Calculated properties

We ran r2SCAN+rVV10 on LiMg$_{6}$AlO$_{8}$ in Fm$\bar{3}$m and found that its max. AOFM for longitudinal acoustic waves is 0.45 10⁻¹⁵ s³/kg, its max. Brillouin FOM (n⁷p²/ρv) is 0.9 10⁻⁹ m² s/kg, its dn_avg/dP is -1.17 10⁻³ per GPa and its highest photoelastic stress coefficient is 2.64 per TPa.